- Sc5Cu4Ga (space group P4/mmm): r2SCAN Ga 4p orbital occupancy per atom 2.6, occupied Ga 4p band center relative to the Fermi level -2.46 eV
- InHf4Te8 (space group R-3m): r2SCAN+rVV10 Te 5p orbital occupancy per atom 4.4, occupied Te 5p band center relative to the Fermi level -3.30 eV
- Sc6As2PSe3 (space group C2/m): r2SCAN P 3p orbital occupancy per atom 4.1, occupied P 3p band center relative to the Fermi level -3.67 eV, Se 4p orbital occupancy per atom 4.8, occupied Se 4p band center relative to the Fermi level -4.77 eV
- K2PbO2 (space group P-1): r2SCAN O 2p orbital occupancy per atom 5.1, normalized first moment of the occupied O 2p projected density of states about the VBM -1.43 eV
- CsTlFe2I8 (space group P-3): r2SCAN+U+rVV10 Cs 5p orbital occupancy per atom 6.0, normalized first moment of the occupied Cs 5p projected density of states about the VBM -7.72 eV, Tl 6s orbital occupancy per atom 1.9, normalized first moment of the occupied Tl 6s projected density of states about the VBM -3.86 eV, Tl 6p orbital occupancy per atom 1.0, Fe 3d orbital occupancy per atom 6.1
- Y2Fe3Rh (space group P63/mmc): r2SCAN Y 4d orbital occupancy per atom 2.3, occupied Y 4d band center relative to the Fermi level -2.07 eV, Fe 3d orbital occupancy per atom 6.7, occupied Fe 3d band center relative to the Fermi level -2.59 eV, Rh 4d orbital occupancy per atom 8.4, occupied Rh 4d band center relative to the Fermi level -2.73 eV
- CeY2UO8 (space group Pmmm): r2SCAN Ce 5d orbital occupancy per atom 1.3, normalized first moment of the occupied Ce 5d projected density of states about the VBM -2.96 eV, Ce 4f orbital occupancy per atom 0.9, normalized first moment of the occupied Ce 4f projected density of states about the VBM -1.36 eV, Y 4d orbital occupancy per atom 1.1, normalized first moment of the occupied Y 4d projected density of states about the VBM -2.83 eV
- Hf4CuGa3 (space group Pmm2): r2SCAN Hf 5d orbital occupancy per atom 3.0, occupied Hf 5d band center relative to the Fermi level -1.80 eV, Cu 3d orbital occupancy per atom 9.6, occupied Cu 3d band center relative to the Fermi level -3.57 eV, Ga 4s orbital occupancy per atom 1.0, occupied Ga 4s band center relative to the Fermi level -6.92 eV
- Ti2GaAl2 (space group P4/m): r2SCAN Al 3p orbital occupancy per atom 2.3, occupied Al 3p band center relative to the Fermi level -3.32 eV
- ScMgPt2Ga4 (space group Amm2): r2SCAN Ga 4p orbital occupancy per atom 2.4, occupied Ga 4p band center relative to the Fermi level -3.66 eV
- CrTeI (space group Pmmn): r2SCAN+rVV10 I 5p orbital occupancy per atom 5.3, occupied I 5p band center relative to the Fermi level -2.64 eV
- Ni4Cu3Ge (space group Pmma): r2SCAN Ge 4p orbital occupancy per atom 3.2, occupied Ge 4p band center relative to the Fermi level -4.83 eV
- Sr2Rh3CuSn4 (space group P-4m2): r2SCAN Rh 4d orbital occupancy per atom 8.6, occupied Rh 4d band center relative to the Fermi level -2.25 eV, Cu 3d orbital occupancy per atom 9.8, occupied Cu 3d band center relative to the Fermi level -3.20 eV, Sn 5s orbital occupancy per atom 1.5, occupied Sn 5s band center relative to the Fermi level -7.72 eV
- ZrPdAuZn (space group F-43m): r2SCAN Zn 3d orbital occupancy per atom 10, occupied Zn 3d band center relative to the Fermi level -7.43 eV
- AgZnCrF6 (space group P-31c): r2SCAN+U F 2p orbital occupancy per atom 5.7, normalized first moment of the occupied F 2p projected density of states about the VBM -4.57 eV
- LaMg7Ni5 (space group Imm2): r2SCAN La 5d orbital occupancy per atom 3.1, occupied La 5d band center relative to the Fermi level -2.02 eV, La 4f orbital occupancy per atom 0.2, occupied La 4f band center relative to the Fermi level -1.49 eV, Ni 3d orbital occupancy per atom 9.0, occupied Ni 3d band center relative to the Fermi level -1.53 eV
- Fr2AgInF6 (space group Fm-3m): r2SCAN F 2p orbital occupancy per atom 5.7, normalized first moment of the occupied F 2p projected density of states about the VBM -3.12 eV
- ZrIr3Al2 (space group P4/mmm): r2SCAN Zr 4d orbital occupancy per atom 3.0, occupied Zr 4d band center relative to the Fermi level -2.79 eV, Ir 5d orbital occupancy per atom 8.1, occupied Ir 5d band center relative to the Fermi level -3.17 eV, Al 3p orbital occupancy per atom 2.2, occupied Al 3p band center relative to the Fermi level -4.72 eV
- LaY2Al9 (space group R-3m): r2SCAN La 5d orbital occupancy per atom 2.4, occupied La 5d band center relative to the Fermi level -2.31 eV, La 4f orbital occupancy per atom 0.2, occupied La 4f band center relative to the Fermi level -1.31 eV, Y 4d orbital occupancy per atom 2.2, occupied Y 4d band center relative to the Fermi level -2.08 eV
- CrRh6Ir2 (space group C2/m): r2SCAN Cr 3d orbital occupancy per atom 4.9, occupied Cr 3d band center relative to the Fermi level -2.30 eV, Rh 4d orbital occupancy per atom 8.2, occupied Rh 4d band center relative to the Fermi level -3.19 eV, Ir 5d orbital occupancy per atom 7.8, occupied Ir 5d band center relative to the Fermi level -3.61 eV
- 3R-MoTe2: r2SCAN+rVV10 Mo 4d orbital occupancy per atom 5.4, normalized first moment of the occupied Mo 4d projected density of states about the VBM -2.32 eV, Te 5s orbital occupancy per atom 1.8, normalized first moment of the occupied Te 5s projected density of states about the VBM -11.35 eV, Te 5p orbital occupancy per atom 4.1, normalized first moment of the occupied Te 5p projected density of states about the VBM -3.09 eV
- Fe2PdCl6 (space group C2/c): r2SCAN+U+rVV10 Fe 3d orbital occupancy per atom 6.2, normalized first moment of the occupied Fe 3d projected density of states about the VBM -3.85 eV, Pd 4d orbital occupancy per atom 8.8, normalized first moment of the occupied Pd 4d projected density of states about the VBM -1.67 eV, Cl 3p orbital occupancy per atom 5.5, normalized first moment of the occupied Cl 3p projected density of states about the VBM -3.03 eV
- Sr2Cu4GeAs3 (space group P-4m2): r2SCAN Cu 3d orbital occupancy per atom 9.7, occupied Cu 3d band center relative to the Fermi level -3.13 eV, Ge 4s orbital occupancy per atom 1.7, occupied Ge 4s band center relative to the Fermi level -8.19 eV, Ge 4p orbital occupancy per atom 3.1, occupied Ge 4p band center relative to the Fermi level -3.18 eV
- La3Pt2Si3 (space group Cmcm): r2SCAN La 5d orbital occupancy per atom 2.1, occupied La 5d band center relative to the Fermi level -2.53 eV, La 4f orbital occupancy per atom 0.2, occupied La 4f band center relative to the Fermi level -1.85 eV, Pt 5d orbital occupancy per atom 8.9, occupied Pt 5d band center relative to the Fermi level -3.71 eV